DFT results

Calculations on rhombohedral NiRu3Si4 (space group R3) with SevenNet-0 (machine-learned potential) yield a volume of the conventional unit cell (hexagonal axes) of 305.9 Å³ and a number of formula units Z of 3.

Calculations on tetragonal Ti4CuPd (space group P4/mmm) with MACE-MPA-0 (machine-learned potential) yield a unit cell volume of 111.0 Å³ and a number of atoms in the cell of 6.

With LDA, we obtain for trigonal Ge2Ga2S5 (space group P-3m1) a unit cell volume (9 atoms) of 163.5 Å³ and a volume per atom of 18.17 Å³.

With PBEsol, we obtain for rhombohedral FeSi (space group R-3m) a conventional cell volume (hexagonal axes) of 61.27 Å³, a number of atoms in the cell of 6 and a volume per atom of 10.21 Å³.